DFT results

1. AlCrPd₆ [Cmmm]: r²SCAN shear modulus 56.0 GPa, Young's modulus 152 GPa, Poisson ratio 0.35, density 10.2 g/cm³, hydrostatic bulk modulus 171 GPa, universal anisotropy index 1.4
2. InS₁₂Se₆TaW₈ [P6₃/mmc]: r2SCAN+rVV10 shear modulus 26 GPa, Young's modulus 62 GPa
3. CrIr₅ [Cmmm]: r²SCAN shear modulus 221 GPa, Young's modulus 541 GPa, Poisson ratio 0.22, density 20.1 g/cm³, hydrostatic bulk modulus 327 GPa, universal anisotropy index 0.25
4. Al₂Si₂Tb [P3̄m1]: r²SCAN shear modulus 47 GPa, Young's modulus 118 GPa